{"compound": "AgInSe2(110) [I-42d] on GeSe(100) [Pnma]", "method": "r2SCAN+rVV10", "work of separation (WoS) [J m-2]": 0.311, "shortest nearest-neighbour distance across the interface [Å]": 2.84, "interfacial dipole shift [eV]": 0.442}